Simulation summary

1. barium tin antimonide BaSn2Sb2 [I4/mmm]: HSE06 computed VBM–CBM gap 0.00 eV
2. cobalt hafnium chloride CoHfCl6 [C2/c]: HSE06 computed VBM–CBM gap 4.33 eV
3. Al2BAs3 [Imm2], (010) surface, 11.4 Å film: WC computed VBM–CBM gap 0.55 eV
4. MgRhAuZn [Pmmm]: r2SCAN computed VBM–CBM gap 0.00 eV
5. zinc iridium chloride ZnIrCl6 [C2]: HSE06 computed VBM–CBM gap 0.47 eV
6. beryllium hafnium fluoride Be2HfF8 [P4/nnc]: HSE06 computed VBM–CBM gap 9.10 eV
7. scandium gallium sulfide ScGaS2 [P6_3/mmc]: HSE06 computed VBM–CBM gap 0.99 eV
8. sodium tetrahydroxidozincate (Na2Zn(OH)4) [P2_1/c]: r2SCAN computed VBM–CBM gap 3.95 eV
9. ZnRhF6 [R-3]: HSE06 computed VBM–CBM gap 2.17 eV
10. monoclinic benzene (C6H6), -1.5% (001) biaxial strain: HSE06+D3 computed VBM–CBM gap 5.38 eV
11. intermetallic Ni3AuIn8 [Pm-3m]: r2SCAN computed VBM–CBM gap 0.00 eV
12. LiYF4 [I41/a]: HSE06 computed VBM–CBM gap 10.33 eV; vs measured: band gap = 10.0 eV (scheelite)
13. Bi6UO12 [R-3]: HSE06 computed VBM–CBM gap 3.31 eV
14. Sr3Cd2P4 [C2/m], (010) surface, 4.3 Å film: HSEsol computed VBM–CBM gap 0.89 eV
15. barium tin niobium oxide Ba4Sn11NbO16 [Pm]: HSE06 computed VBM–CBM gap 1.11 eV
16. Ruddlesden-Popper Sr3Fe2O6 [I4/mmm]: HSE06 computed VBM–CBM gap 3.29 eV
17. Ag2SiP2 [I-42d]: DD-RSH-CAM with spin-orbit coupling computed VBM–CBM gap 0.72 eV
18. zirconium titanium tin carbide ZrTiSnC [P-3m1]: r2SCAN computed VBM–CBM gap 0.00 eV
19. lanthanum manganese titanium oxide La4Mn3TiO12 [P-1]: HSE06 computed VBM–CBM gap 1.39 eV
20. SrZnAsI [R-3m], on the lattice of CaZnAsI: HSE06+D3 computed VBM–CBM gap 1.51 eV
21. lithium bismuth nickel fluoride LiBiNiF6 [P4_2nm]: HSE06 computed VBM–CBM gap 5.78 eV
22. ScMnRuAl [F-43m]: r2SCAN computed VBM–CBM gap 0.06 eV
23. romarchite (tin(II) oxide), uniaxial [110] strain of -1%: HSE06+D3(BJ) computed VBM–CBM gap 0.00 eV; vs measured: unstrained SnO (P4/nmm): band gap = 0.7 eV (indirect, approximate)
24. silicon(IV) oxide (SiO2) [P2_1/c], -2.25% (100) biaxial strain, out-of-plane dimension fixed: DD-RSH-CAM computed VBM–CBM gap 10.98 eV; vs measured: unstrained SiO2 (phase not stated): band gap = 9.0 eV (indirect)